DFT results

compound, symmetry, theory, unit-cell volume [Å³], number of atoms in the cell, volume per atom [Å³]
Ti4AuC2Sb, P-6m2, DFT-PBEsol, 112.1, 8, 14.01